DFT results

r2SCAN+rVV10 run on CaAl2As2 (space group R-3m) finished: total spin moment = 0.00 μB per formula unit
r2SCAN+U run on Ba₂CoF₆ (space group #64) finished: total spin moment = 3.00 μB per formula unit
r2SCAN+rVV10 run on NaMgHgSbTe (space group P3m1) finished: total spin moment = 0.00 μB per formula unit
r2SCAN+U run on Ni₂MoO₆ (space group #21) finished: total spin moment = 0.00 μB per formula unit
r2SCAN+rVV10 run on AgSn₂Te₃ (space group #71) finished: total spin moment = 0.00 μB per formula unit
r2SCAN run on Zr₄FeGa (space group #124) finished: total spin moment = 1.06 μB per formula unit
r2SCAN run on Mg₂CoH₆ (space group #225) (remark: the magnetic order is undecided) finished: total spin moment = 0.60 μB per formula unit
rev-vdW-DF2 run on α-Cr₂O₃ finished: total spin moment = 0.00 μB per formula unit